Simulation summary

(O₂)PdF₅ (P1)
functional: r2SCAN+rVV10
C45: 0.5 GPa
C46: -0.6 GPa
C56: -1.1 GPa

Ti₂Cr₂C₃ (C2/m)
functional: r²SCAN
C44: 157 GPa
C55: 94.0 GPa
C66: 186 GPa
C15: 42.1 GPa
C25: -18.7 GPa
C35: 0.3 GPa

Sr₂Co(BO₃)₂ (C2/m)
functional: r2SCAN+U
C44: 25.0 GPa
C55: 33.7 GPa
C66: 77.1 GPa
C15: 1.5 GPa
C25: 0.3 GPa
C35: 3.5 GPa

olivine-type CaMnGeO₄
functional: r2SCAN+U
C44: 47.8 GPa
C55: 51.2 GPa
C66: 41.0 GPa

NaMoP₂O₇ (P2₁/c)
functional: r2SCAN+U
C11: 132 GPa
C12: 42.1 GPa
C13: 51.3 GPa
C22: 86.0 GPa
C23: 54.2 GPa
C33: 118 GPa

Ba₂NiTe₃O₁₂ (R3̄m)
functional: r2SCAN+U
C11: 202 GPa
C12: 40.9 GPa
C13: 44.1 GPa
C33: 167 GPa
C44: 28.6 GPa
C14: -1.0 GPa

VMn (Pm-3m)
functional: r²SCAN
C11: 198 GPa
C12: 35.3 GPa
C44: 83.6 GPa

AgTeS2O8 (C2/m)
functional: r2SCAN+rVV10
C46: -2.2 GPa

CsTbCdTe₃ (Cmcm)
functional: r2SCAN+rVV10
C44: 8.5 GPa
C55: 18.2 GPa
C66: 15.0 GPa

Y₄PTe₂S (P2/m)
functional: r2SCAN+rVV10
C46: 23.6 GPa

h-LuFeO₃ (P6₃cm)
functional: r2SCAN+U
C11: 256 GPa
C12: 125 GPa
C13: 135 GPa
C33: 317 GPa
C44: 99.0 GPa

W₂Rh₃Pt₃ (Pm)
functional: r²SCAN
C11: 481 GPa
C12: 217 GPa
C13: 209 GPa
C22: 520 GPa
C23: 212 GPa
C33: 482 GPa

CuRhF₅ (C2/c)
functional: r2SCAN+rVV10
C46: 1.4 GPa

SrAl₄S₇ (Pmn2₁)
functional: r²SCAN
C11: 47.7 GPa
C12: 13.9 GPa
C13: 6.3 GPa
C22: 61.9 GPa
C23: 1.3 GPa
C33: 38.3 GPa

Co₇Ni₅ (Pmm2)
functional: r²SCAN
C11: 388 GPa
C12: 74.6 GPa
C13: 194 GPa
C22: 377 GPa
C23: 189 GPa
C33: 285 GPa

Pr₂Mn₂O₃Se₂ (I4/mmm)
functional: r²SCAN
C11: 182 GPa
C12: 75.1 GPa
C13: 51.5 GPa
C33: 94.1 GPa
C44: 37.4 GPa
C66: 63.2 GPa